Calculated properties

Within r²SCAN, hexagonal TiB2 is found to have a magnetic moment of 0.0 μB per atom.

Within r²SCAN, PdRuO4 (space group P21/c) is found to have a maximum integrated spin magnetization within an atomic sphere of 0.88 μ_B and an energy change from the most favourable altermagnetic order to the most favourable competing order of -15 meV per magnetic atom.

Li on Mg's site in MgCd7O8 (space group P3m1) was studied in r2SCAN with HSE06 band edges, where its trap depth Ec − Et (0/+) equals 1.26 eV, its trap level Et − Ev (-/0) equals 0.38 eV and its trap depth Ec − Et (-/0) equals 1.08 eV.

Within r²SCAN, Al11S16 (space group P-4m2, no. 115) (remark: metallic, and in good metals electrons carry most of the heat) is found to have a B/G ratio of 2.19, a speed of longitudinal sound waves of 7.03 km/s, a shear-wave speed cs of 3.74 km/s, a vm of 4.18 km/s, a Debye temperature TD of 472 K and a κ_min of 1.2 W m-1 K-1.